Calculated properties

We ran DFT (r2SCAN) on Sr2InTaO6 (P21/c) and found that its elastic shear modulus is 80 GPa and its tensile modulus is 206 GPa. We ran DFT (r2SCAN) on Y2Ta2GeSi (P4mm) and found that its elastic shear modulus is 62.4 GPa, its tensile modulus is 158 GPa, its transverse contraction ratio is 0.27, its theoretical density is 8.48 g/cm3, its bulk modulus of elasticity is 112 GPa and its universal anisotropy factor AU is 1.9. When La2Ag3Ga4Al (P-4m2) is calculated with DFT (r2SCAN), the elastic shear modulus is 37.3 GPa, the tensile modulus is 97.3 GPa, the transverse contraction ratio is 0.30, the theoretical density is 7.20 g/cm3, the bulk modulus of elasticity is 82.9 GPa and the universal anisotropy factor AU is 0.43. We ran r2SCAN+rVV10 on Ba2(ClO2)4·7H2O (C2/c) and found that its elastic shear modulus is 15.5 GPa, its tensile modulus is 40.0 GPa, its transverse contraction ratio is 0.29, its theoretical density is 2.92 g/cm3, its bulk modulus of elasticity is 31.4 GPa and its universal anisotropy factor AU is 0.10. We ran DFT (r2SCAN) on Zr3Be2B4 (C2/m) and found that its elastic shear modulus is 182 GPa and its tensile modulus is 417 GPa. When Sr6NiRu2O12 (C2/m) is calculated with r2SCAN+U, the elastic shear modulus is 69.1 GPa, the tensile modulus is 175 GPa, the transverse contraction ratio is 0.27, the theoretical density is 5.65 g/cm3, the bulk modulus of elasticity is 126 GPa and the universal anisotropy factor AU is 0.04. When FePd6Sn (Fm-3m) is calculated with DFT (r2SCAN), the elastic shear modulus is 52 GPa and the tensile modulus is 141 GPa. We ran DFT (r2SCAN) on MgZnMo2N4 (P-3m1) and found that its elastic shear modulus is 134 GPa, its tensile modulus is 344 GPa, its transverse contraction ratio is 0.28, its theoretical density is 7.11 g/cm3, its bulk modulus of elasticity is 264 GPa and its universal anisotropy factor AU is 1.8. We ran DFT (r2SCAN) on Ca2Rh5AlSi2 (P4/mbm) and found that its elastic shear modulus is 64.2 GPa, its tensile modulus is 168 GPa, its transverse contraction ratio is 0.31, its theoretical density is 7.16 g/cm3, its bulk modulus of elasticity is 147 GPa and its universal anisotropy factor AU is 0.16. When HfZr3Fe4 (P4/mmm) is calculated with DFT (r2SCAN), the elastic shear modulus is 63.0 GPa, the tensile modulus is 163 GPa, the transverse contraction ratio is 0.29, the theoretical density is 8.79 g/cm3, the bulk modulus of elasticity is 131 GPa and the universal anisotropy factor AU is 0.78. Experiment gives SbCl3 (Pnma) a density of 3.14 g/cm³ (288 to 298 K). When SbCl3 (Pnma) is calculated with r2SCAN+rVV10, the elastic shear modulus is 7.2 GPa, the tensile modulus is 17.8 GPa, the transverse contraction ratio is 0.23, the theoretical density is 3.35 g/cm3, the bulk modulus of elasticity is 10.9 GPa and the universal anisotropy factor AU is 1.4. When Na4MgWO6 (C2) is calculated with DFT (r2SCAN), the elastic shear modulus is 63 GPa and the tensile modulus is 154 GPa. When MnCo2Al4 (R-3m) is calculated with DFT (r2SCAN), the elastic shear modulus is 91.3 GPa, the tensile modulus is 226 GPa, the transverse contraction ratio is 0.24, the theoretical density is 5.03 g/cm3, the bulk modulus of elasticity is 144 GPa and the universal anisotropy factor AU is 0.14. When Co3Ge2Sb (P6/mmm) is calculated with DFT (r2SCAN), the elastic shear modulus is 105 GPa and the tensile modulus is 262 GPa. When Sr23O22(O2)2 (Pmmm) is calculated with DFT (r2SCAN), the elastic shear modulus is 43 GPa and the tensile modulus is 109 GPa. When Ag4Au4Ga (I4/mmm) is calculated with DFT (r2SCAN), the elastic shear modulus is 23.3 GPa, the tensile modulus is 65.8 GPa, the transverse contraction ratio is 0.41, the theoretical density is 13.8 g/cm3, the bulk modulus of elasticity is 123 GPa and the universal anisotropy factor AU is 1.7.